DFT results

compound & symmetry & system & functional & remark & result \\
\hline
Bi1 Br6 Na1 Rb2 & P2₁/c, no. 14 & - & r2SCAN+rVV10 shifted to the HSE06 gap & - & onset of direct absorption at 1 per μm 4.26 eV; computed onset above band gap 0.16 eV; onset of direct absorption at 10 per μm 4.36 eV; direct absorption at 589 nm 0.00 per μm; efficiency of an ideal solar cell 0.5 μm thick by direct absorption 0.0 % \\
SrYCoO$_4$ & C2 & - & r2SCAN+U & - & density 5.96 g/cm³ \\
Y$_{13}$Ru$_2$ & P$\bar{1}$ & - & r2SCAN & - & mean Bader basin volume (Y) 28.4 Å³; mean Bader basin volume (Ru) 44.3 Å³ \\
Ru$_5$Si$_3$ & P6$_3$/mcm & neutral point defect Si$_{\mathrm{Ru}}$ (14-fold site), Ru-rich case, periodic cell with 32 atoms & HSE06 & doubtful: it includes the strain energy of another functional's geometry & formation energy 1.76 eV \\
wurtz-stannite Cu$_2$HgSiSe$_4$ & - & - & r2SCAN+SOC & The undoped crystal's own electrons and holes change the coefficient by 10 μV/K or more up to 10¹⁹ per cm³ at 600 K and up to 10²⁰ at 900 K, and the second set's often at heavier doping and lower temperature too. Those values, of which some even have their sign reversed, hang on the gap, and on giving electrons and holes the same relaxation time. r2SCAN usually makes a gap too narrow. HSE06 gives these bands a gap of 1.01 eV & undoped conductivity over relaxation time (300 K) 0.0049 ×10¹⁸ per Ω m s; undoped conductivity over relaxation time (600 K) 0.22 ×10¹⁸ per Ω m s; undoped conductivity over relaxation time (900 K) 0.97 ×10¹⁸ per Ω m s \\
SrMoMnP$_2$ & I$\bar{4}$m2 & - & r2SCAN & - & states at the Fermi level per eV per atom of its element (Sr 4d) 0.30; states at the Fermi level per eV per atom of its element (Mo 4d) 1.08; states at the Fermi level per eV per atom of its element (Mn 3d) 0.52; states at the Fermi level per eV per atom of its element (P 3p) 0.16 \\
MgPdAgIn & F$\bar{4}$3m & - & r2SCAN & - & bulk modulus 102 GPa \\
Ca2W3O8 & Cm & - & r2SCAN+U & - & formation energy -2.43 eV per atom \\